DFT results

trigonal La<sub>2</sub>O<sub>3</sub>(0001)/RbNdSe<sub>2</sub>(0001) junction by r²SCAN+rVV10 with HSE06 band edges (remark: 4f levels left out) -> valence band offset (La<sub>2</sub>O<sub>3</sub> relative to RbNdSe<sub>2</sub>) -4.46 eV, conduction band offset (La<sub>2</sub>O<sub>3</sub> relative to RbNdSe<sub>2</sub>) -1.70 eV